Simulation summary

[PET-OMat-S (machine-learned potential)] stannite-type SnHgCu2Se4: volume of the unit cell (Z = 2) = 407.9 Å³
[PBE] LuPtAs in P63/mmc: unit-cell volume (Z = 4) = 235.9 Å³
[revTPSS] Pd5Pb3 in C2/c: unit-cell volume (32 atoms) = 588.8 Å³
[PET-MAD-S 1.6+D3(BJ) (machine-learned potential)] α-cesium lead iodide: volume of the unit cell = 250.0 Å³, number of atoms in the cell = 5, volume per atom = 50.00 Å³
[PBEsol] MnPd5 in Cmmm: unit-cell volume (12 atoms) = 172.7 Å³
[PBEsol] InAgRb2F6 in Fm-3m, No. 225: unit-cell volume = 702.9 Å³, number of formula units Z = 4, volume per atom = 17.57 Å³
[PBE] zirconium trihydride in Pm-3n, No. 223: cell volume V = 57.36 Å³, number of formula units Z = 2
[rev-vdW-DF2] ScGe2SbSe5 in P3m1, No. 156: cell volume V (9 atoms) = 217.1 Å³
[PBE] NbTiSb in I4/mmm, No. 139: cell volume V = 236.3 Å³, number of formula units Z = 4
[r2SCAN+rVV10] Th3N3Te2 in I4/mmm, No. 139: unit cell volume (Z = 4) = 734.1 Å³, volume per atom = 22.94 Å³
[PBEsol] Ir7CoPd4 in C2, No. 5: cell volume V = 334.1 Å³, number of formula units Z = 2, volume per atom = 13.92 Å³
[r²SCAN] AuCaSi in Imm2, No. 44: unit cell volume (Z = 4) = 240.4 Å³
[PET-OMat-S (machine-learned potential)] CdAg2SiSSe3 in Cm, No. 8: unit cell volume (16 atoms) = 407.9 Å³
[r²SCAN] RbPCl3F in P1: unit cell volume = 173.2 Å³, number of atoms in the cell = 6
[PBEsol] NbTaN in Cm, No. 8: cell volume V (18 atoms) = 236.3 Å³
[r²SCAN] RbO3Br in R3m: volume of the unit cell (hexagonal axes, 15 atoms) = 268.2 Å³
[PBEsol] ramsdellite-type titanium dioxide: unit cell volume (12 atoms) = 135.8 Å³, volume per atom = 11.32 Å³
[HSE06] wurtzite cobalt(II) oxide: unit cell volume = 47.64 Å³, number of atoms in the cell = 4
[r²SCAN] Pt2PdRh9 in P4/mmm, No. 123: volume of the conventional unit cell (12 atoms) = 168.8 Å³
[r²SCAN] MgPd6SnB in P42/mmc: conventional cell volume (18 atoms) = 267.8 Å³
[BEEF-vdW] Ag3NdAs in Cmme, No. 67: cell volume V = 453.8 Å³, number of formula units Z = 4
[r²SCAN] ZnRh3La2 in R-3m, No. 166: unit cell volume (hexagonal axes) = 340.4 Å³, number of formula units Z = 3
[vdW-DF2] FeB-type MnB in Pnma: unit cell volume (8 atoms) = 69.76 Å³
[LDA] O1-NiO2 in P-3m1 (remark: doubtful: it relaxed to a cell whose proportions differ from the given one's by over 8%): unit cell volume (3 atoms) = 26.95 Å³
[r2SCAN+U+rVV10] Mo2Ni6Sb2O17 in R32, No. 155: volume of the unit cell (hexagonal axes) = 948.5 Å³, number of formula units Z = 3
[PET-OMat-S (machine-learned potential)] AlTaSi in P3_212, No. 153: unit cell volume = 140.4 Å³, number of atoms in the cell = 9
[PET-OMat-S (machine-learned potential)] NbTaNa2As4 in C2/m, No. 12 (remark: doubtful: it relaxed to a cell whose proportions differ from the given one's by over 8%): volume of the conventional unit cell (16 atoms) = 333.5 Å³
[r²SCAN] Pt5Ni in P4/mmm, No. 123 (remark: doubtful): cell volume (6 atoms) = 87.86 Å³
[SevenNet-l3i5+D3(BJ) (machine-learned potential)] Sb2Se3 in Pnma: unit cell volume = 528.2 Å³, number of formula units Z = 4, volume per atom = 26.41 Å³
[r²SCAN] Mg3Al4N6 in P-3m1: unit cell volume = 141.8 Å³, number of atoms in the cell = 13, volume per atom = 10.91 Å³
[revTPSS] magnesium oxide in Fm-3m, No. 225: conventional cell volume = 75.54 Å³, number of formula units Z = 4, volume per atom = 9.442 Å³
[HSE06] Mg9Ni6Ga4O21 in P-1: volume of the unit cell (Z = 1) = 381.2 Å³